With r2SCAN+rVV10, we obtain for BeTl2SiTe4 (I-42m) an electron DOS effective mass of 0.44 mₑ, a CB effective density of states at 300 K of 7.3e+18 cm^-3, a spacing of the two lowest CBs of 1.22 eV, a hole effective mass of 0.57 mₑ, a hole density-of-states effective mass of 1.1 mₑ and a valence-band effective DOS at 300 K of 2.8e+19 cm^-3.
Calculations on CaRbPSe4 (P2_1/m) with r2SCAN+rVV10 yield an electron DOS effective mass of 0.70 mₑ, a CB effective density of states at 300 K of 1.5e+19 cm^-3, a spacing of the two lowest CBs of 0.29 eV, a hole effective mass of 1.3 mₑ, a hole density-of-states effective mass of 2.8 mₑ and a valence-band effective DOS at 300 K of 1.2e+20 cm^-3.
Calculations on CsUF5 (Imma) with r2SCAN+U yield an electron DOS effective mass of 37 mₑ, a CB effective density of states at 300 K of 5.6e+21 cm^-3, a ΔE to next CB (same spin) of 0.22 eV, a hole density-of-states effective mass of 35 mₑ, a valence-band effective DOS at 300 K of 5.2e+21 cm^-3 and a splitting between the top valence band and the next same-spin band of 0.21 eV.
Calculations on Fe6O5F7 (C2) with r2SCAN+U yield an electron DOS effective mass of 19 mₑ, a CB effective density of states at 300 K of 2.1e+21 cm^-3, a ΔE to next CB (same spin) of 0.08 eV, an energy offset to the CBM of the other spin channel of 0.07 eV, a hole density-of-states effective mass of 15 mₑ and a valence-band effective DOS at 300 K of 1.5e+21 cm^-3.